Calculated properties

CrIr5 (P-62m) by r2SCAN meta-GGA => Vzz(Cr) 0.54 ×10²¹ V/m², ηQ(Cr) 0.34, magnitude of the Cr quadrupole coupling constant 1.98 MHz, highest Cr NQR frequency 1.01 MHz
Sr2P2Se6 (R-3) by r2SCAN+rVV10 => Vzz(Se) 46.3 ×10²¹ V/m², ηQ(Se) 0.03
Cu2HgSiTeS3 (Cm) by r2SCAN meta-GGA => Vzz(Te) -37.3 ×10²¹ V/m², ηQ(Te) 0.77
ordered Hf0.5Ti0.5I3 (C2/m) by r2SCAN+U+rVV10 => Vzz(Hf) -5.58 ×10²¹ V/m², ηQ(Hf) 0.12, magnitude of the Hf quadrupole coupling constant 455 MHz, highest Hf NQR frequency 97.4 MHz, Vzz(Ti) 5.10 ×10²¹ V/m², ηQ(Ti) 0.69
Sc2ZnSe (Cmcm) by r2SCAN meta-GGA => Vzz(Zn) -3.57 ×10²¹ V/m², ηQ(Zn) 0.54, magnitude of the Zn quadrupole coupling constant 10.5 MHz, highest Zn NQR frequency 3.01 MHz, Vzz(Se) -2.95 ×10²¹ V/m², ηQ(Se) 0.70
Pu(IO3)4 (P42/n) by r2SCAN+rVV10 => Vzz(I) -54.5 ×10²¹ V/m², ηQ(I) 0.27, magnitude of the I quadrupole coupling constant 907 MHz, highest I NQR frequency 268 MHz
Ba2CaAg (P4mm) by r2SCAN meta-GGA => Vzz(Ca) 1.41 ×10²¹ V/m², ηQ(Ca) 0.00, magnitude of the Ca quadrupole coupling constant 1.39 MHz, highest Ca NQR frequency 0.297 MHz, Vzz(Ag) 0.56 ×10²¹ V/m², ηQ(Ag) 0.00
LiY3Si2O8F2 (C2/c) by r2SCAN meta-GGA => Vzz(F) 3.33 ×10²¹ V/m², ηQ(F) 0.52
Ca2CuZn3 (Fmmm) by r2SCAN meta-GGA => Vzz(Cu) 3.79 ×10²¹ V/m², ηQ(Cu) 0.01, magnitude of the Cu quadrupole coupling constant 20.2 MHz, highest Cu NQR frequency 10.1 MHz
ScPtSn (P-62m) by r2SCAN meta-GGA => Vzz(Sc) -1.62 ×10²¹ V/m², ηQ(Sc) 0.38, magnitude of the Sc quadrupole coupling constant 8.59 MHz, highest Sc NQR frequency 1.81 MHz, Vzz(Sn) -8.12 ×10²¹ V/m², ηQ(Sn) 0.54
cubic CaTiO3 (Pm-3m) by r2SCAN meta-GGA => Vzz(Ca) 0.00 ×10²¹ V/m², Vzz(Ti) 0.00 ×10²¹ V/m², Vzz(O) 0.45 ×10²¹ V/m², ηQ(O) 0.00, magnitude of the O quadrupole coupling constant 0.281 MHz, highest O NQR frequency 0.084 MHz
K2Mg(H2P2O7)2·2H2O (P-1) by r2SCAN meta-GGA => Vzz(K) -1.92 ×10²¹ V/m², ηQ(K) 0.53, magnitude of the K quadrupole coupling constant 2.80 MHz, highest K NQR frequency 1.47 MHz, Vzz(Mg) -0.25 ×10²¹ V/m², ηQ(Mg) 0.92